Computed values

Ta on W's site next to a vacancy of W in 2H-WS2 (P63/mmc) was studied in r2SCAN (remark: Ta_W–v_W(-3) may not be converged), where its binding energy for ($\mathrm{Ta_{W}}$–$\mathrm{V_{W}}$)′′′ from $\mathrm{Ta_{W}}$′ + $\mathrm{V_{W}}$′′ (positive = bound) equals -0.58 eV.
Within PBE0, Ti on In's site next to a vacancy of In in bixbyite In2O3 (Ia-3) (remark: the host may rearrange around Ti_In–v_In(+2); the host may rearrange around v_In(+1)) is found to have a binding energy for ($\mathrm{Ti_{In}}$–$\mathrm{V_{In}}$)$^{••}$ from $\mathrm{Ti_{In}}^{•}$ + $\mathrm{V_{In}}^{•}$ (positive = bound) of 0.28 eV.
Within r2SCAN, a nitrogen substitutional on oxygen next to an interstitial hydrogen atom in hafnon (hafnium orthosilicate) is found to have a binding energy for ($\mathrm{N_{O}}$–$\mathrm{H_{i}}$)$^{••}$ from $\mathrm{N_{O}}^{•}$ + $\mathrm{H_{i}}^{•}$ (positive = bound) of 0.27 eV and a binding energy for ($\mathrm{N_{O}}$–$\mathrm{H_{i}}$)$^{×}$ from $\mathrm{N_{O}}$′ + $\mathrm{H_{i}}^{•}$ (positive = bound) of 2.08 eV.
A tin substitutional on hafnium next to a strontium substitutional on hafnium in baddeleyite-type hafnium dioxide was studied in HSE06 (remark: some electrons of Sn_Hf–Sr_Hf(-4) may be the host's own), where its binding energy for ($\mathrm{Sn_{Hf}}$–$\mathrm{Sr_{Hf}}$)′′′′ from $\mathrm{Sn_{Hf}}$′′ + $\mathrm{Sr_{Hf}}$′′ (positive = bound) equals -0.61 eV.
Within HSE06, a gallium substitutional on tin next to a gallium substitutional on tin in rutile stannic oxide (P4$_{2}$/mnm, no. 136) (remark: the host may rearrange around Ga_Sn–Ga_Sn(+1)) is found to have a binding energy for ($\mathrm{Ga_{Sn}}$–$\mathrm{Ga_{Sn}}$)$^{•}$ from $\mathrm{Ga_{Sn}}^{×}$ + $\mathrm{Ga_{Sn}}^{•}$ (positive = bound) of 0.27 eV.
Within HSE06, Ga on Zr's site next to a vacancy of O in monoclinic ZrO2 (P21/c) is found to have a binding energy for ($\mathrm{Ga_{Zr}}$–$\mathrm{V_{O}}$)$^{••}$ from $\mathrm{Ga_{Zr}}^{×}$ + $\mathrm{V_{O}}^{••}$ (positive = bound) of 0.89 eV, a binding energy for ($\mathrm{Ga_{Zr}}$–$\mathrm{V_{O}}$)$^{•}$ from $\mathrm{Ga_{Zr}}$′ + $\mathrm{V_{O}}^{••}$ (positive = bound) of 1.20 eV, a binding energy for ($\mathrm{Ga_{Zr}}$–$\mathrm{V_{O}}$)′ from $\mathrm{Ga_{Zr}}$′ + $\mathrm{V_{O}}^{×}$ (positive = bound) of 1.41 eV, a binding energy for ($\mathrm{Ga_{Zr}}$–$\mathrm{V_{O}}$)′′ from $\mathrm{Ga_{Zr}}$′ + $\mathrm{V_{O}}$′ (positive = bound) of 1.33 eV and a binding energy for ($\mathrm{Ga_{Zr}}$–$\mathrm{V_{O}}$)′′′ from $\mathrm{Ga_{Zr}}$′ + $\mathrm{V_{O}}$′ + e⁻ (positive = bound) of 1.37 eV.
Zinc on a lattice site next to an interstitial oxygen atom in silicon-I was studied in r2SCAN, where its binding energy for ($\mathrm{Zn_{Si}}$–$\mathrm{O_{i}}$)$^{×}$ from $\mathrm{Zn_{Si}}^{×}$ + $\mathrm{O_{i}}^{×}$ (positive = bound) equals 0.58 eV, its binding energy for ($\mathrm{Zn_{Si}}$–$\mathrm{O_{i}}$)′ from $\mathrm{Zn_{Si}}$′ + $\mathrm{O_{i}}^{×}$ (positive = bound) equals 0.17 eV and its binding energy for ($\mathrm{Zn_{Si}}$–$\mathrm{O_{i}}$)′′ from $\mathrm{Zn_{Si}}$′′ + $\mathrm{O_{i}}^{×}$ (positive = bound) equals -0.10 eV.
A silicon vacancy next to an interstitial oxygen atom in 4H-silicon carbide was studied in HSE06 (remark: v_Si–O_i can rearrange into a lower defect; v_Si can rearrange into a lower defect), where its binding energy for ($\mathrm{V_{Si}}$–$\mathrm{O_{i}}$)$^{•}$ from $\mathrm{V_{Si}}^{×}$ + $\mathrm{O_{i}}^{•}$ (positive = bound) equals 3.67 eV and its binding energy for ($\mathrm{V_{Si}}$–$\mathrm{O_{i}}$)′ from $\mathrm{V_{Si}}$′ + $\mathrm{O_{i}}^{×}$ (positive = bound) equals 2.62 eV.
An aluminum substitutional on hafnium next to a lanthanum substitutional on hafnium in HZO (Pc, no. 7) (chemically ordered alloy) was studied in r2SCAN, where its binding energy for ($\mathrm{Al_{Hf}}$–$\mathrm{La_{Hf}}$)′′ from $\mathrm{Al_{Hf}}$′ + $\mathrm{La_{Hf}}$′ (positive = bound) equals 0.21 eV.
Within r2SCAN, Ca on Al's site next to S on N's site in wurtzite AlN (P63mc) is found to have a binding energy for ($\mathrm{Ca_{Al}}$–$\mathrm{S_{N}}$)$^{••}$ from $\mathrm{Ca_{Al}}^{•}$ + $\mathrm{S_{N}}^{•}$ (positive = bound) of -0.10 eV, a binding energy for ($\mathrm{Ca_{Al}}$–$\mathrm{S_{N}}$)$^{•}$ from $\mathrm{Ca_{Al}}^{×}$ + $\mathrm{S_{N}}^{•}$ (positive = bound) of 0.17 eV and a binding energy for ($\mathrm{Ca_{Al}}$–$\mathrm{S_{N}}$)$^{×}$ from $\mathrm{Ca_{Al}}$′ + $\mathrm{S_{N}}^{•}$ (positive = bound) of 0.41 eV.
Mg on Zn's site next to a vacancy of Zn in InGaZnO4 (P2/m) (an ordered alloy) was studied in HSE06 (remark: the host may rearrange around Mg_Zn–v_Zn(+1); a lower state of Mg_Zn–v_Zn(+1) may be missing; the host may rearrange around v_Zn(+1); a lower state of v_Zn(+1) may be missing), where its binding energy for ($\mathrm{Mg_{Zn}}$–$\mathrm{V_{Zn}}$)$^{•}$ from $\mathrm{Mg_{Zn}}^{×}$ + $\mathrm{V_{Zn}}^{•}$ (positive = bound) equals 0.06 eV.
Within HSE06, a carbon substitutional on oxygen next to an oxygen vacancy in α-quartz silicon dioxide (P3$_{2}$21, no. 154) (remark: C_O–v_O(-2) has rearranged away from the named sites) is found to have a binding energy for ($\mathrm{C_{O}}$–$\mathrm{V_{O}}$)′′ from $\mathrm{C_{O}}$′′ + $\mathrm{V_{O}}^{×}$ (positive = bound) of 1.14 eV.
Within HSE06, a molybdenum substitutional on tungsten next to an interstitial hydrogen atom in 2H-tungsten diselenide is found to have a binding energy for E$_{F}$ at the VBM (positive = bound) of 0.00 eV, a binding energy for E$_{F}$ at midgap (positive = bound) of 0.00 eV, a binding energy for E$_{F}$ at the CBM (positive = bound) of 0.25 eV and a binding energy for neutral pair from neutral constituents (positive = bound) of 0.25 eV.
Within HSE06, an aluminum substitutional on gallium next to interstitial gallium in α-gallium(III) nitride (remark: Al_Ga–Ga_i(+3) has rearranged away from the named sites) is found to have a binding energy for ($\mathrm{Al_{Ga}}$–$\mathrm{Ga_{i}}$)$^{•••}$ from $\mathrm{Al_{Ga}}^{×}$ + $\mathrm{Ga_{i}}^{•••}$ (positive = bound) of 0.54 eV.
A tellurium substitutional on arsenic next to a tellurium substitutional on arsenic in ZB gallium(III) arsenide was studied in r2SCAN, where its binding energy for ($\mathrm{Te_{As}}$–$\mathrm{Te_{As}}$)$^{••}$ from $\mathrm{Te_{As}}^{•}$ + $\mathrm{Te_{As}}^{•}$ (positive = bound) equals -0.28 eV.
N on B's site next to N on B's site in h-BN (P63/mmc) was studied in HSE06, where its binding energy for ($\mathrm{N_{B}}$–$\mathrm{N_{B}}$)$^{••}$ from $\mathrm{N_{B}}^{•}$ + $\mathrm{N_{B}}^{•}$ (positive = bound) equals -1.18 eV, its binding energy for ($\mathrm{N_{B}}$–$\mathrm{N_{B}}$)$^{•}$ from $\mathrm{N_{B}}^{×}$ + $\mathrm{N_{B}}^{•}$ (positive = bound) equals -0.10 eV and its binding energy for ($\mathrm{N_{B}}$–$\mathrm{N_{B}}$)$^{×}$ from $\mathrm{N_{B}}^{×}$ + $\mathrm{N_{B}}^{×}$ (positive = bound) equals 0.08 eV.
Within HSE06, a hafnium substitutional on aluminum next to a nitrogen substitutional on oxygen in θ-aluminium oxide (C2/m, no. 12) is found to have a binding energy for ($\mathrm{Hf_{Al}}$–$\mathrm{N_{O}}$)$^{••}$ from $\mathrm{Hf_{Al}}^{•}$ + $\mathrm{N_{O}}^{•}$ (positive = bound) of -0.67 eV, a binding energy for ($\mathrm{Hf_{Al}}$–$\mathrm{N_{O}}$)$^{•}$ from $\mathrm{Hf_{Al}}^{•}$ + $\mathrm{N_{O}}^{×}$ (positive = bound) of -0.16 eV, a binding energy for ($\mathrm{Hf_{Al}}$–$\mathrm{N_{O}}$)$^{×}$ from $\mathrm{Hf_{Al}}^{•}$ + $\mathrm{N_{O}}$′ (positive = bound) of 0.96 eV, a binding energy for ($\mathrm{Hf_{Al}}$–$\mathrm{N_{O}}$)′ from $\mathrm{Hf_{Al}}^{×}$ + $\mathrm{N_{O}}$′ (positive = bound) of 0.45 eV and a binding energy for ($\mathrm{Hf_{Al}}$–$\mathrm{N_{O}}$)′′ from $\mathrm{Hf_{Al}}$′ + $\mathrm{N_{O}}$′ (positive = bound) of -0.02 eV.
Within PBE0, an aluminum substitutional on gallium next to a nitrogen substitutional on oxygen in beta-gallia is found to have a binding energy for ($\mathrm{Al_{Ga}}$–$\mathrm{N_{O}}$)$^{•}$ from $\mathrm{Al_{Ga}}^{×}$ + $\mathrm{N_{O}}^{•}$ (positive = bound) of -0.08 eV, a binding energy for ($\mathrm{Al_{Ga}}$–$\mathrm{N_{O}}$)$^{×}$ from $\mathrm{Al_{Ga}}^{×}$ + $\mathrm{N_{O}}^{×}$ (positive = bound) of -0.11 eV and a binding energy for ($\mathrm{Al_{Ga}}$–$\mathrm{N_{O}}$)′ from $\mathrm{Al_{Ga}}^{×}$ + $\mathrm{N_{O}}$′ (positive = bound) of -0.17 eV.
Antisite silicon on the nitrogen sublattice next to a nitrogen vacancy in β-silicon nitride was studied in PBE0, where its binding energy for ($\mathrm{Si_{N}}$–$\mathrm{V_{N}}$)$^{•••}$ from $\mathrm{Si_{N}}^{••}$ + $\mathrm{V_{N}}^{•}$ (positive = bound) equals -0.07 eV, its binding energy for ($\mathrm{Si_{N}}$–$\mathrm{V_{N}}$)$^{••}$ from $\mathrm{Si_{N}}^{•}$ + $\mathrm{V_{N}}^{•}$ (positive = bound) equals 0.05 eV, its binding energy for ($\mathrm{Si_{N}}$–$\mathrm{V_{N}}$)$^{•}$ from $\mathrm{Si_{N}}^{•}$ + $\mathrm{V_{N}}^{×}$ (positive = bound) equals 1.17 eV, its binding energy for ($\mathrm{Si_{N}}$–$\mathrm{V_{N}}$)$^{×}$ from $\mathrm{Si_{N}}^{•}$ + $\mathrm{V_{N}}$′ (positive = bound) equals 2.34 eV, its binding energy for ($\mathrm{Si_{N}}$–$\mathrm{V_{N}}$)′′ from $\mathrm{Si_{N}}$′ + $\mathrm{V_{N}}$′ (positive = bound) equals 1.54 eV and its binding energy for ($\mathrm{Si_{N}}$–$\mathrm{V_{N}}$)′′′ from $\mathrm{Si_{N}}$′ + $\mathrm{V_{N}}$′′ (positive = bound) equals 1.15 eV.
A sodium substitutional on copper next to a copper vacancy in cuprite (dicopper oxide) was studied in HSE06, where its binding energy for E$_{F}$ at midgap (positive = bound) equals 0.89 eV and its binding energy for E$_{F}$ at the CBM (positive = bound) equals 0.89 eV.
Within HSE06, F on O's site next to interstitial O in hexagonal La2O3 (P-3m1) (remark: the host may rearrange around F_O–O_i(0); a level of F_O(0) may be missing) is found to have a binding energy for neutral pair from neutral constituents (positive = bound) of 2.21 eV.
A vacancy of Zn next to a vacancy of Zn in zinc-blende ZnSe (F-43m) was studied in HSE06 (remark: v_Zn–v_Zn(0) can rearrange into a lower defect; the host may rearrange around v_Zn–v_Zn(0); v_Zn–v_Zn can rearrange into a lower defect), where its binding energy for ($\mathrm{V_{Zn}}$–$\mathrm{V_{Zn}}$)$^{×}$ from $\mathrm{V_{Zn}}^{×}$ + $\mathrm{V_{Zn}}^{×}$ (positive = bound) equals 1.40 eV.
Within HSE06, an yttrium substitutional on titanium next to an interstitial hydrogen atom in anatase (titania) is found to have a binding energy for ($\mathrm{Y_{Ti}}$–$\mathrm{H_{i}}$)$^{•}$ from $\mathrm{Y_{Ti}}^{×}$ + $\mathrm{H_{i}}^{•}$ (positive = bound) of 0.32 eV and a binding energy for ($\mathrm{Y_{Ti}}$–$\mathrm{H_{i}}$)$^{×}$ from $\mathrm{Y_{Ti}}$′ + $\mathrm{H_{i}}^{•}$ (positive = bound) of 0.41 eV.
An aluminum substitutional on germanium next to an aluminum substitutional on germanium in rutile germanium oxide (P4$_{2}$/mnm, no. 136) was studied in HSE06, where its binding energy for E$_{F}$ at the VBM (positive = bound) equals 0.26 eV, its binding energy for E$_{F}$ at midgap (positive = bound) equals -0.37 eV, its binding energy for E$_{F}$ at the CBM (positive = bound) equals -0.37 eV and its binding energy for neutral pair from neutral constituents (positive = bound) equals 0.26 eV.